DFT results

Formula	Symmetry	Case	Functional	Remark	Result
ZrNi2Zn20	Fd-3m	-	r2SCAN meta-GGA	-	G 57.0 GPa; E-modulus 146 GPa; Poisson's ratio 0.28; theoretical density 7.81 g cm⁻³; hydrostatic bulk modulus 113 GPa; elastic anisotropy index Aᵁ 0.17
Sn2Cd2K3Cs	Pm, no. 6	-	r2SCAN meta-GGA	-	Bader volume averaged over Cs sites 43.2 Å³; Bader volume averaged over K sites 27.2 Å³; Bader volume averaged over Cd sites 40.2 Å³; Bader volume averaged over Sn sites 58.5 Å³
SnMgCu2Te4(103) slab	I-4, no. 82	Te termination above Mg, from the bulk band edges	r²SCAN+rVV10	-	E_vac − E_VBM 4.73 eV
In2Sr5Ge	I4/mcm, no. 140	-	r2SCAN meta-GGA	-	modulus of the germanium nuclear quadrupole coupling e²Qq/h 6.74 MHz; highest pure quadrupole resonance frequency of germanium 1.12 MHz
V2ScLuO8	I-4, no. 82	-	LAK	doubtful	orientationally averaged effective hole mass (harmonic average) 2.029 m0
InTeS	P21/c, no. 14	-	HSE06 + spin-orbit coupling	-	σ/τ in the direction of maximum conductivity at zero doping and T = 300 K 0.00066 ×10¹⁸ per Ω m s; σ/τ in the direction of maximum conductivity at zero doping and T = 600 K 0.17 ×10¹⁸ per Ω m s; σ/τ in the direction of maximum conductivity at zero doping and T = 900 K 1.3 ×10¹⁸ per Ω m s; intrinsic conductivity per relaxation time σ/τ at 300 K along the second most conductive axis 0.00062 ×10¹⁸ per Ω m s; intrinsic conductivity per relaxation time σ/τ at 600 K along the second most conductive axis 0.15 ×10¹⁸ per Ω m s; intrinsic conductivity per relaxation time σ/τ at 900 K along the second most conductive axis 1.1 ×10¹⁸ per Ω m s
Cs3GeF7	P4/mbm, no. 127	-	r2SCAN meta-GGA	without LO-TO splitting	highest-frequency Γ mode without LO–TO splitting 608 cm⁻¹
Al6Ru	Cmcm, no. 63	Pd incorporated on the Al sublattice (site 3 of 3), 1 in 24	vdW-DF-C09	-	density of states N(E) averaged over approximately EF ± 0.4 eV 0.273 states/eV per atom
Rh2Ca2O7	Fd-3m, no. 227	-	r2SCAN meta-GGA	-	mean atomic volume 12.0 Å3/atom
C15 Fe2Lu	-	-	revPBE+D3	-	enthalpy of formation -0.19 eV atom⁻¹
Ga2ZnTe2S2	P1, no. 1	-	r²SCAN and r²SCAN+rVV10	-	largest component of the Pockels tensor 6.80 pm/V; maximum electro-optic figure of merit n³r 150 pm/V; maximum n³r/ε with ε along the applied field 14.0 pm/V
MoPbBa2O6	C2/m, no. 12	-	DD-r²SCANH	-	calculated Eg 2.57 eV